{"compound": "V5Al4", "space_group": "I4/mmm", "method": "DFT (r2SCAN)", "unit-cell parameter a [Å]": 8.671, "c-axis length [Å]": 3.376, "crystal density [g/cm3]": 4.745, "⟨dNN⟩ [Å]": 2.595, "shortest bond length from V to its first coordination sphere [Å]": 2.563, "maximum first-shell bond length around vanadium [Å]": 2.972}
{"compound": "La1 Lu1 Sc2 Se6", "space_group": "P3m1, #156", "method": "DFT (PBEsol)", "unit-cell parameter a [Å]": 4.400, "c-axis length [Å]": 14.72}